formula	symmetry	method	computed absorption onset energy minus bandgap [eV]	lowest photon energy with direct absorption coefficient α<sub>dir</sub> ≥ 10 μm⁻¹ [eV]	direct optical absorption coefficient α at λ = 589 nm [per μm]	η<sub>max</sub> of an ideal 0.5 μm thick solar cell (direct transitions only) [%]
orthorhombic NpTeI	Pmmn	r²SCAN+rVV10 shifted to the HSE06 gap	0.08	2.35	3.6	23.1
K2UOS3	Immm	r²SCAN shifted to the HSE06 gap+SOC	0.09	2.33	5.6	31.0
rhombohedral GdBe<sub>3</sub>As<sub>3</sub>	R-3	r²SCAN shifted to the HSE06 gap	0.94	1.96	28	8.6
NaBi2US6	R3	r²SCAN+rVV10 shifted to the HSE06 gap	0.57	2.86	0.00	10.2
monoclinic Sr<sub>2</sub>AgPuO<sub>6</sub>	C2/m	r²SCAN shifted to the HSE06 gap	0.03	2.20	0.31	19.9
triclinic SrFe<sub>4</sub>O<sub>8</sub>	P-1	r²SCAN+U shifted to the HSE06 gap	0.23	2.98	1.3	21.1
AgWSbO6	P-31c	r²SCAN shifted to the HSE06 gap	0.36	3.18	0.00	13.4
orthorhombic CaNiO(AsO<sub>4</sub>)	P2<sub>1</sub>2<sub>1</sub>2<sub>1</sub>	r²SCAN+U shifted to the HSE06 gap	0.36	2.90	0.00	14.4
monoclinic Zn<sub>2</sub>Sn<sub>2</sub>Sb<sub>3</sub>P	C2	r²SCAN+rVV10 shifted to the HSE06 gap	0.13	1.69	40	18.9
tetragonal LaOSe	I4/mmm	r²SCAN shifted to the HSE06 gap	0.67	3.79	0.00	11.5
monoclinic Sr<sub>2</sub>LaOsO<sub>6</sub>	P2<sub>1</sub>/c	r²SCAN shifted to the HSE06 gap	0.50	2.99	0.00	5.4